DFT results

Crystal	Symmetry	Method	Result
MnAu4Zn5	P4/mmm	r²SCAN	max. atomic-sphere spin moment m<sub>s</sub> 3.96 μB
V<sub>2</sub>IBr<sub>3</sub>	C2/m	r2SCAN+U+rVV10	max. atomic-sphere spin moment m<sub>s</sub> 2.58 μB
Ca3MnO4	Cmmm	r2SCAN+U	max. atomic-sphere spin moment m<sub>s</sub> 4.36 μB
Ba3LaRuIrO9	P63mc	r²SCAN	max. atomic-sphere spin moment m<sub>s</sub> 1.12 μB; relative energy of the lowest-lying non-altermagnetic spin structure (lowest altermagnet taken as zero) -13 meV per magnetic atom
La<sub>3</sub>Al<sub>2</sub>MoO<sub>9</sub>	P-3m1	r2SCAN+U	max. atomic-sphere spin moment m<sub>s</sub> 1.56 μB
Ra<sub>2</sub>MgRuO<sub>6</sub>	Fm-3m	r²SCAN	max. atomic-sphere spin moment m<sub>s</sub> 1.03 μB
BaAg<sub>2</sub>ZnF<sub>8</sub>	P-1	r²SCAN	max. atomic-sphere spin moment m<sub>s</sub> 0.55 μB
V<sub>4</sub>CrAl	C2/m	r²SCAN	max. atomic-sphere spin moment m<sub>s</sub> 2.05 μB
Mn<sub>22</sub>SiC<sub>6</sub>	Fm-3m	r²SCAN	max. atomic-sphere spin moment m<sub>s</sub> 3.48 μB
Th<sub>2</sub>Mn<sub>12</sub>P<sub>7</sub>	P-6	r²SCAN	max. atomic-sphere spin moment m<sub>s</sub> 3.77 μB
La<sub>12</sub>Fe<sub>6</sub>Zn	Immm	r²SCAN	max. atomic-sphere spin moment m<sub>s</sub> 2.42 μB
TlAc₂US₆	#146	r2SCAN+rVV10	max. atomic-sphere spin moment m<sub>s</sub> 1.21 μB